When h-ZrRuP (P-62m) is calculated with r2SCAN+rVV10, the magnetic moment per atom is 0.00 μ_B/atom.

We ran r2SCAN+rVV10 on BiInTe3 (C2/m, #12) and found that its magnetic moment per atom is 0.00 μ_B/atom.

We ran DFT (r2SCAN) on GeNi (P63/mmc, #194) and found that its magnetic moment per atom is 0.00 μ_B/atom.

When CuGa5O12Ti2 (Pbam, #55) is calculated with DFT (r2SCAN), the magnetic moment per atom is 0.00 μ_B/atom.

We ran DFT (r2SCAN) on Au5Cd (P-62m, #189) and found that its magnetic moment per atom is 0.00 μ_B/atom.

When Al2MnTe4 (P-42m, #111) is calculated with r2SCAN+rVV10, the magnetic moment per atom is 0.00 μ_B/atom.

When La4N2S3 (Pnnm, #58) is calculated with DFT (r2SCAN), the magnetic moment per atom is 0.00 μ_B/atom.

We ran r2SCAN+rVV10 on Se4SnSr3 (Pmm2, #25) and found that its magnetic moment per atom is 0.00 μ_B/atom.

When LiPa9 (C2/m) is calculated with DFT (r2SCAN), the magnetic moment per atom is 0.00 μ_B/atom.

When K3O7ScSi2 (P63/mmc, #194) is calculated with DFT (r2SCAN), the magnetic moment per atom is 0.00 μ_B/atom.

We ran r2SCAN+rVV10 on InAlF4 (C2/c) and found that its magnetic moment per atom is 0.00 μ_B/atom.

When Bi2GdLaPt2 (P-4m2, #115) (1 + 1 superlattice) is calculated with DFT (r2SCAN), the magnetic moment per atom is 1.17 μ_B/atom.